crystal & space group & system & functional & result & measured \\
\hline
H6 Lu1 Na1 Ru1 & F-43m, no. 216 & - & DFT (r2SCAN) & electric field gradient (EFG) V$_{zz}$ at sodium nuclei 0.00 ×10²¹ V/m²; electric field gradient (EFG) V$_{zz}$ at lutetium nuclei 0.00 ×10²¹ V/m²; electric field gradient (EFG) V$_{zz}$ at ruthenium nuclei 0.00 ×10²¹ V/m²; electric field gradient (EFG) V$_{zz}$ at hydrogen nuclei 0.89 ×10²¹ V/m²; asymmetry parameter η of the H EFG tensor 0.24; magnitude of C$_{Q}$(H) 0.061 MHz & - \\
Pd2AuZn & P4/mmm & - & DFT (r2SCAN) & calculated band gap with SOC 0.00 eV & - \\
Rh1 Sc2 Y2 & C2/c, no. 15 & - & DFT (r2SCAN) & atomic volume 25.6 Å³ per atom & - \\
zinc oxide (ZnO) & - & F$_{\mathrm{O}}$–Ga$_{\mathrm{Zn}}$ complex & DFT (r2SCAN) & E$_{rel}$ (lowest found at r = 3.23 Å, q = +2, zero at the nearest pair) -0.45 eV; E$_{rel}$ (lowest found at r = 3.79 Å, q = +2, zero at the nearest pair) -0.50 eV; E$_{rel}$ (lowest found at r = 4.57 Å, q = +2, zero at the nearest pair) -0.54 eV & - \\
hexagonal gallium nitride (10-10) grown on hexagonal aluminum nitride (10-10) & - & - & r2SCAN+rVV10 with HSE06 band edges & valence band offset (film relative to the substrate) 0.79 eV; conduction band offset (film relative to the substrate) -1.66 eV & the interface of AlN with GaN: conduction band offset 2 eV (AlN's edge is the higher); the interface of AlN with GaN (wurtzite): valence band offset 0.7 eV (in size, 300 K) \\
Ta3 W1 Zr2 & R-3m, no. 166 & - & DFT (r2SCAN) & N(E$_{F}$) including spin-orbit coupling 1.35 per eV per atom; cohesive energy with SOC 6.88 eV/atom & - \\
Ga5 In6 Sn1 & C2/m, no. 12 & - & DFT (r2SCAN) & N(E$_{F}$) including spin-orbit coupling 0.41 per eV per atom & - \\
Br1 Cs1 F3 O1 Ta1 & P1, no. 1 & - & r2SCAN+D3(BJ) & K$_{0}$ 14 GPa & - \\